tetragonal B2 W1 Zr2 in P4/mbm, #127 was studied in DFT (r2SCAN), where its density equals 9.35 g/cm³, its energy above competing phases equals 137 meV/atom, its cohesive energy equals 6.89 eV/atom and its states at Fermi level equals 0.47 per eV per atom.

NaSm2IrO6 in P21/c was studied in DFT (r2SCAN), where its mean on site force constant (Na) equals 106 N/m, its mean on site force constant (Sm) equals 186 N/m, its mean on site force constant (Ir) equals 689 N/m and its mean on site force constant (O) equals 187 N/m.

Within DFT (r2SCAN), BaCe2ZnN4 in Cmcm is found to have a field gradient Vzz (Ba) of 8.18 ×10²¹ V/m², a field gradient's asymmetry (Ba) of 0.73, a quadrupole coupling size (Ba) of 46.7 MHz, a highest NQR line (Ba) of 25.4 MHz, a field gradient Vzz (Ce) of 9.91 ×10²¹ V/m² and a field gradient's asymmetry (Ce) of 0.05.

Within DFT (r2SCAN), monoclinic O16 Sb1 Sc1 Sn7 Ti3 in P2/m, #10 is found to have a magnetic moment of 0.00 μB per atom.

rhombohedral Hf3 Pt4 in R-3, #148 was studied in DFT (r2SCAN), where its unscreened plasma energy of free electrons equals 2.78 eV, its least unscreened plasma energy over polarisations equals 2.47 eV, its lowest plasmon equals 15.39 eV, its sunlight absorbed by an opaque piece equals 44 %, its daylight through a 10 nm film equals 25 % and its width of hyperbolic range equals 0.00 eV.

tetragonal La1 Sc1 in P4/mmm, #123 was studied in DFT (r2SCAN), where its resistivity times mean free path along worst axis equals 14.9 ×10⁻¹⁶ Ω m².

Conduction electrons in cubic cesium hexafluoronickelate(IV) in Fm-3m, #225 was studied in r²SCAN+U + spin-orbit coupling (remark: The electrons are so heavy that they may hop rather than move in bands, which the calculation assumes), where its Seebeck coefficient at 600 K (doping 1e+18 per cm³) equals -822 μV/K, its Seebeck coefficient at 600 K (doping 1e+19 per cm³) equals -623 μV/K, its Seebeck coefficient at 600 K (doping 1e+20 per cm³) equals -425 μV/K and its Seebeck coefficient at 600 K (doping 1e+21 per cm³) equals -224 μV/K.

Within DFT (r2SCAN), rhombohedral barium bismuthate in R-3, #148 (shear strain of +3.38% between the [1-100] and [0001] directions) (remark: doubtful: the cells may differ in a second way, such as a distortion that only some of them made, so their differences needn't come from the stated change) is found to have a calculated smallest direct gap of 1.299 eV.

Within DFT (r2SCAN), V3Rh in Pm-3n is found to have a calculated band gap of 0.00 eV. Experiment gives it a band gap of 0 eV (A15, a metal, no gap).

Within hybrid DFT (HSE06), triclinic Co1 Eu2 O14 S2 Te2 in P-1, #2 is found to have a sizes of the largest moments within atomic spheres (Eu) of 5.92 μB and a sizes of the largest moments within atomic spheres (Co) of 2.59 μB.

MgGa2S3Se in P1 was studied in DFT (PBEsol), where its electron effective mass equals 0.23 electron masses.

La2Pd4InSb3 in P-4m2 was studied in DFT (r2SCAN), where its formation energy equals -0.96 eV per atom.

orthorhombic Al5 Ir1 Pd1 Sr1 in Imm2, #44 was studied in DFT (r2SCAN), where its reflectance (450 nm) equals 49 %, its reflectance (550 nm) equals 52 %, its reflectance (633 nm) equals 63 % and its reflectance (650 nm) equals 65 %.

Within DFT (r2SCAN), triclinic Ag1 La3 Pd1 in P-1, #2 is found to have an elastic constant (C45) of -0.6 GPa, an elastic constant (C46) of 0.0 GPa and an elastic constant (C56) of 2.7 GPa.

Within DFT (r2SCAN), monoclinic Ga3 In1 Se4 Te2 in Cm, #8 is found to have a formation energy of -0.57 eV per atom.

Within r²SCAN+rVV10, rhombohedral Br5 Cl3 Rb8 in R-3m, #166 is found to have an electron effective mass of 0.40 electron masses.

Within r²SCAN+rVV10, tetragonal Cd1 Cl2 F2 Rb2 in I4/mmm, #139 (absolute temperature 300 K) is found to have a lattice thermal conductivity within one 100 nm grain (a) of 1.8 W/(m K), a lattice thermal conductivity within one 100 nm grain (b) of 1.8 W/(m K) and a lattice thermal conductivity within one 100 nm grain (c) of 0.90 W/(m K).

orthorhombic Si4 Ti1 V1 in F222, #22 (wavelength: 250, thickness: 10) was studied in DFT (PBEsol), where its least plasma energy over polarisations equals 3.68 eV, its ratio of the second-greatest to the greatest of the three principal plasma energies equals 0.96, its reflectance at 250 nm equals 58 %, its plasmonic quality −ε1/ε2 at 250 nm equals 0.07, its lightness L* equals 76 and its redness a* equals 1.

Within r²SCAN+rVV10, monoclinic Cu3 Hg1 S8 in C2/m, #12 is found to have a density of 5.11 g/cm³, an energy above competing phases of 55 meV/atom, a cohesive energy of 3.29 eV/atom and a states at Fermi level of 0.37 per eV per atom.

Within r²SCAN shifted to the HSE06 gap + spin-orbit coupling, tetragonal Al1 Bi1 O3 in I4/mcm, #140 is found to have a calculated onset above band gap of 0.04 eV, an onset of direct absorption at 10 per μm of 3.29 eV, a direct absorption at 589 nm of 0.00 per μm and an efficiency of an ideal solar cell 0.5 μm thick by direct absorption of 16.7 %.

Ca4BiNTe in Cmcm was studied in r²SCAN+rVV10, where its vibrational free energy (50 K) equals 33 meV/atom, its vibrational free energy (100 K) equals 28 meV/atom, its vibrational free energy (200 K) equals 9 meV/atom, its vibrational free energy (298 K) equals -22 meV/atom, its vibrational free energy (600 K) equals -157 meV/atom and its vibrational free energy (1000 K) equals -395 meV/atom.

amorphous 39ZnO–31SnO$_2$–30MgO (mol%) was studied in r²SCAN with HSE06's shift (remark: a learned potential made the glass), where its refractive index at 633 nm equals 1.960.

Within hybrid DFT (HSE06), the O$_\text{i}$ defect in rhombohedral C4 Ca1 Mg3 O12 in R32, #155 (remark: further charges may be stable) is found to have a transition level above valence band (0/-1) of 2.60 eV, a transition level below conduction band (0/-1) of 4.43 eV, a transition level above valence band (-1/-2) of 3.18 eV and a transition level below conduction band (-1/-2) of 3.85 eV.

hexagonal C3 F1 La2 Na1 O9 in P-6m2, #187 was studied in DFT (r2SCAN), where its largest Pockels coefficient equals 4.01 pm/V, its largest n3r equals 22.8 pm/V and its largest n3r over the permittivity along the field equals 2.06 pm/V.

rhombohedral Ge1 Sc2 Se1 in R-3m, #166 was studied in DFT (r2SCAN), where its bulk modulus equals 80 GPa.

Within MACE-MPA-0 (machine-learned potential), the Ir$_\text{Ru}$ defect in tetragonal Pd3 Ru1 Sc4 in P4/mmm, #123 (1 out of 4) is found to have a substitution energy of -0.79 eV.

cubic Ba2 Mo1 O6 Zn1 in Fm-3m, #225 was studied in LAK (remark: doubtful: it includes the strain energy of another functional's geometry), where its formation energy equals -2.66 eV per atom.

Within DFT (LDA), the (100) surface of CsAlTe2 in I4/mcm (13.5 Å film) (remark: doubtful: it includes the strain energy of another functional's geometry) is found to have a surface energy of 0.23 J/m².

monoclinic Ba3 F2 Mn2 O14 V4 in C2/m, #12 (absolute temperature 300 K) was studied in r²SCAN+U, where its median free path (heat carriers) equals 15 nm, its median speed (heat carriers) equals 2.3 km/s and its median lifetime (heat carriers) equals 6.1 ps.

Within hybrid DFT (HSE06), CsNb3O8 in Pmmn is found to have a volume of 16.8 Å³ per atom.

Within DFT (r2SCAN), γ-BaAlF5 in P21 is found to have an electronic permittivity by r2SCAN of 2.23.

Ca2Ir2AlSn3 in Cm was studied in DFT (r2SCAN), where its absorption of a small sphere in water (400 to 700 nm) equals 18 μm²/μm³ and its absorption of a small sphere in water (700 to 1350 nm) equals 7.1 μm²/μm³.